Calculated properties

| Crystal | Symmetry | Theory | Result |
|---|---|---|---|
| monoclinic InSe | - | LDA | unit cell volume 197.9 Å³; number of atoms in the cell 8 |
| β-SSn | Cmcm | HSE06+D3 | volume of the unit cell (Z = 4) 180.9 Å³ |
| Sb5Se4 | I4/m | r²SCAN+D3(BJ) | volume of the unit cell 507.6 Å³; number of formula units Z 2 |
| PbSe2Sn | P2_1/c | r²SCAN+rVV10 | unit-cell volume (16 atoms) 448.2 Å³ |